{"formula": "Ti2I3Cl3", "sg": "P-62m", "xc": "r²SCAN+U", "formation energy [eV/atom]": -1.39}
{"formula": "Li2PtO2", "sg": "Immm", "xc": "DFT (r2SCAN)", "formation energy [eV/atom]": -1.45}
{"formula": "Mg8SnGe3", "sg": "Pm-3m", "xc": "revPBE", "formation energy [eV/atom]": -0.23}
{"formula": "Eu2PF2", "sg": "P-3m1", "xc": "DFT-PBE", "formation energy [eV/atom]": -2.74}
{"formula": "AlGeS3", "sg": "P-31m", "xc": "r²SCAN+D4", "formation energy [eV/atom]": -0.75}
{"formula": "3R-ZnIn2S4", "xc": "HSEsol", "formation energy [eV/atom]": -0.71}
{"formula": "Li3NiNCl", "sg": "Pmm2", "xc": "DFT (r2SCAN)", "formation energy [eV/atom]": -0.92}
{"formula": "Al2AsP", "sg": "P3m1", "xc": "DFT-PBE", "formation energy [eV/atom]": -0.55}